DFT results

formula, symmetry, experiment, theory, result
Sn2CuPtLa, #129, -, r2SCAN, unscreened plasma energy of free electrons 4.97 eV; least unscreened plasma energy over polarisations 4.14 eV; lowest plasmon 12.96 eV; sunlight absorbed by an opaque piece 44 %; daylight through a 10 nm film 30 %; width of hyperbolic range 0.00 eV
Ga2AuCuCa, #119, -, r2SCAN, unscreened plasma energy of free electrons 6.52 eV; least unscreened plasma energy over polarisations 6.43 eV; lowest plasmon 12.61 eV; plasmonic quality −ε1/ε2 at 633 nm 1.1; sunlight absorbed by an opaque piece 28 %; daylight through a 10 nm film 38 %
SnAgCu6, #187, -, r2SCAN, unscreened plasma energy of free electrons 6.48 eV; least unscreened plasma energy over polarisations 5.80 eV; lowest plasmon 11.69 eV; plasmonic quality −ε1/ε2 at 633 nm 1.8; sunlight absorbed by an opaque piece 24 %; daylight through a 10 nm film 35 %
Mg4BaSi2, #65, -, r2SCAN, unscreened plasma energy of free electrons 3.98 eV; least unscreened plasma energy over polarisations 3.43 eV; lowest plasmon 11.87 eV; sunlight absorbed by an opaque piece 45 %; daylight through a 10 nm film 16 %; width of hyperbolic range 0.00 eV
NbMnRu2, Fm-3m, -, r2SCAN, unscreened plasma energy of free electrons 4.06 eV; lowest plasmon 10.25 eV; sunlight absorbed by an opaque piece 40 %; daylight through a 10 nm film 12 %; mean interband ε2 from 800 to 2500 nm 34
La7Sn, Fm-3m, -, r2SCAN, unscreened plasma energy of free electrons 3.13 eV; lowest plasmon 9.36 eV; plasmonic quality −ε1/ε2 at 633 nm 0.56; sunlight absorbed by an opaque piece 27 %; daylight through a 10 nm film 21 %; mean interband ε2 from 800 to 2500 nm 67
Y8PtTe4S3, R-3m, -, r²SCAN+rVV10, unscreened plasma energy of free electrons 2.25 eV; lowest plasmon 16.25 eV; sunlight absorbed by an opaque piece 58 %; daylight through a 10 nm film 55 %; width of hyperbolic range 0.00 eV; mean interband ε2 from 800 to 2500 nm 20
fcc Ag, -, plasma energy = 9.2 eV (optical constants), r2SCAN, unscreened plasma energy of free electrons 9.33 eV; lowest plasmon 3.25 eV; interband onset 3.31 eV; width of clear window above plasmon 0.05 eV; plasmonic quality −ε1/ε2 at 633 nm 15; sunlight absorbed by an opaque piece 6 %
GaNi9V2, #123, -, r2SCAN, unscreened plasma energy of free electrons 2.48 eV; least unscreened plasma energy over polarisations 1.92 eV; lowest plasmon 13.08 eV; plasmonic quality −ε1/ε2 at 633 nm 0.29; sunlight absorbed by an opaque piece 33 %; daylight through a 10 nm film 11 %
Pt2ZrSc, #63, -, r2SCAN, unscreened plasma energy of free electrons 4.06 eV; least unscreened plasma energy over polarisations 2.49 eV; lowest plasmon 13.19 eV; plasmonic quality −ε1/ε2 at 633 nm 0.20; sunlight absorbed by an opaque piece 42 %; daylight through a 10 nm film 31 %
AuPd12B4, #204, -, r2SCAN, unscreened plasma energy of free electrons 3.71 eV; plasmonic quality −ε1/ε2 at 633 nm 0.14; sunlight absorbed by an opaque piece 42 %; daylight through a 10 nm film 25 %; mean interband ε2 from 800 to 2500 nm 29
La4CNCl2, #10, -, r2SCAN, unscreened plasma energy of free electrons 3.08 eV; least unscreened plasma energy over polarisations 1.03 eV; lowest plasmon 10.91 eV; plasmonic quality −ε1/ε2 at 633 nm 0.15; sunlight absorbed by an opaque piece 56 %; daylight through a 10 nm film 70 %